Computed values

InSi₃N₅ [Pna2₁, No. 33] / PET-MAD, harmonic, on a structure that the potential relaxed and DFT didn't / ratio of the lowest phonon gap's upper edge to its lower (1 if there is no gap) by a learned potential: 1.02 / zero-point energy by a learned potential: 101.9 meV per atom / vibrational entropy at 298 K by a learned potential: 110.7 J/(mol K)
Mg₁₆PdAl₁₂ [Cm, No. 8] / r²SCAN / energy above hull: 21 meV/atom / cohesive energy: 2.65 eV/atom / states at Fermi level: 0.32 per eV per atom / unenhanced Sommerfeld coefficient: 22.0 mJ/(mol K²) / density: 2.43 g/cm³
SrLa2Au3 [Cmmm] / r²SCAN / energy above hull: 48 meV/atom / cohesive energy: 4.15 eV/atom / states at Fermi level: 0.77 per eV per atom / unenhanced Sommerfeld coefficient: 10.80 mJ/(mol K²) / density: 9.78 g/cm³ / formation energy with spin-orbit coupling: -0.839 eV/atom
V₅WN₆ [P6̄2m, No. 189] / r²SCAN / mean linear thermal expansion coefficient at 300 K: 4.444 10⁻⁶/K / mean Grüneisen parameter at 300 K: 1.523 / heat capacity at constant pressure at 300 K: 202.8 J/(mol K) / entropy at 298.15 K: 137.8 J/(mol K)
calcite LuBO3 [R-3c] / r2SCAN, quasi-harmonic to first order, at constant pressure, with the electrons' part, if any / heat capacity at constant pressure at 300 K by r2SCAN: 81.5 J/(mol K)
KLiS [P4/nmm] / PET-OMAD-S (machine-learned potential) / entropy at 298.15 K: 88.23 J/(mol K)
Ga₄PAs₂Sb [R3m, No. 160] / PBEsol / lowest optical phonon at the zone centre (negative if imaginary): 39.81 cm⁻¹ / mean linear thermal expansion coefficient at 300 K: 6.383 10⁻⁶/K / thermal expansion coefficient across the c axis at 300 K: 6.640 10⁻⁶/K / thermal expansion coefficient along the c axis at 300 K: 5.867 10⁻⁶/K / mean Grüneisen parameter at 300 K: 0.769 / heat capacity at constant pressure at 300 K: 185.92 J/(mol K)
Y₃HfFe₈ [R3m, No. 160] / r²SCAN / energy above hull: 55 meV/atom / cohesive energy: 4.69 eV/atom / states at Fermi level: 0.62 per eV per atom / unenhanced Sommerfeld coefficient: 17.4 mJ/(mol K²) / density: 7.71 g/cm³ / formation energy with spin-orbit coupling: -0.021 eV/atom